Calculated properties

CuRb2Br2Cl2 (Cmce); r2SCAN+rVV10; Cv(50 K): 89.6 J/(mol K); Cv(100 K): 137.9 J/(mol K); Cv(200 K): 163.1 J/(mol K); Cv(298 K): 168.7 J/(mol K); Cv(600 K): 172.9 J/(mol K); Cv(1000 K): 174.3 J/(mol K)
VInCa2O6 (P21/c); DFT-r2SCAN; Cv(50 K): 26 J/(mol K); Cv(100 K): 82 J/(mol K); Cv(200 K): 160 J/(mol K); Cv(298 K): 198 J/(mol K); Cv(600 K): 234 J/(mol K); Cv(1000 K): 244 J/(mol K)